{"formula": "Bi2MnS4", "sg": "C2/m", "xc": "r2SCAN+rVV10", "cell volume [Å³]": 653.0, "number of atoms in the cell": 28}
{"formula": "Zr4V5", "sg": "I4/mmm", "xc": "GGA-PBEsol", "conventional cell volume [Å³]": 303.8, "number of formula units Z": 2, "volume per atom [Å³]": 16.88}
{"formula": "LaO6SbSn", "sg": "P312", "xc": "r²SCAN", "conventional cell volume (Z = 1) [Å³]": 128.7}
{"formula": "Ca3MgTe4O16", "sg": "C2", "xc": "MACE-MPA-0 (machine-learned potential)", "cell volume V (48 atoms) [Å³]": 629.7}
{"formula": "RbAlSiO4", "sg": "Pna21", "xc": "r²SCAN", "unit cell volume (28 atoms) [Å³]": 429.5}
{"formula": "F72SSe11", "sg": "P-3", "xc": "optB86b-vdW", "conventional cell volume [Å³]": 1163, "number of formula units Z": 1}
{"formula": "HfSe2Te2Zr", "sg": "P3m1", "xc": "LDA", "conventional cell volume [Å³]": 154.1, "number of formula units Z": 1}
{"formula": "Ca3Ni2Sr2", "sg": "C2/m", "xc": "HSE", "unit cell volume [Å³]": 455.1, "number of formula units Z": 2}